[PBEsol+DMFT] cubic AuTi3N (Pm-3m, No. 221), +1% biaxial strain in the (001) plane: Sommerfeld coefficient γ = 20.405 mJ/(mol K²)
[PBEsol+DMFT] rhombohedral AlCu5Co2 (R-3m, No. 166), -0.75% uniaxial strain along [0001]: Sommerfeld coefficient γ = 71.464 mJ/(mol K²)